{"compound": "Tl2AgICl6", "space_group": "C2/m", "method": "r²SCAN+rVV10", "unit cell volume (20 atoms) [Å³]": 615.6}
{"compound": "Ca4MgN", "space_group": "C2/m", "method": "optB86b-vdW", "unit cell volume [Å³]": 347.9, "number of atoms in the cell": 12}
{"compound": "Y2Co5Sb2", "space_group": "P4/mmm", "method": "LDA", "unit cell volume [Å³]": 144.6, "number of formula units Z": 1}
{"compound": "CaNiSi3", "space_group": "Cmmm", "method": "HSE06", "unit cell volume [Å³]": 331.7, "number of formula units Z": 4}
{"compound": "Co4InGe", "space_group": "P-6m2", "method": "PBE", "unit cell volume (6 atoms) [Å³]": 77.58}
{"compound": "Cs2PaS3", "space_group": "C2/m", "method": "r²SCAN+rVV10", "unit cell volume (Z = 4) [Å³]": 790.1}
{"compound": "SnMoS4", "space_group": "P2_1/m", "method": "PBE+D3(BJ)", "unit cell volume [Å³]": 238.7, "number of atoms in the cell": 12}
{"compound": "Pd7Ag", "space_group": "Fm-3m", "method": "MACE-MPA-0 (machine-learned potential)", "unit cell volume [Å³]": 505.3, "number of formula units Z": 4}
{"compound": "Mn3RuSn8", "space_group": "P422", "method": "PBEsol", "unit cell volume (Z = 1) [Å³]": 227.5, "volume per atom [Å³]": 18.96}
{"compound": "MoSn2", "space_group": "P6222", "method": "LDA", "unit cell volume [Å³]": 168.4, "number of formula units Z": 3}
{"compound": "ZrPt", "space_group": "Cmcm", "method": "PET-OMATPES (a learned potential that was trained on r²SCAN), at its own relaxed structure and not DFT's", "unit cell volume (Z = 4) [Å³]": 153.1, "volume per atom [Å³]": 19.14}
{"compound": "LaGdCuO4", "space_group": "Cmmm", "method": "PBEsol", "unit cell volume [Å³]": 370.7, "number of atoms in the cell": 28}
{"compound": "Hf3CN2", "space_group": "C2/m", "method": "PET-OMAD-S (machine-learned potential)", "unit cell volume (12 atoms) [Å³]": 139.9}
{"compound": "PtSi2", "space_group": "Pnnm", "method": "OFR2", "unit cell volume (Z = 2) [Å³]": 95.28, "volume per atom [Å³]": 15.88}
{"compound": "bcc indium", "method": "PBE", "unit cell volume [Å³]": 55.27, "number of atoms in the cell": 2}
{"compound": "Ta2WN3", "space_group": "R32", "method": "LDA", "unit cell volume (hexagonal axes) [Å³]": 183.4, "number of atoms in the cell": 18}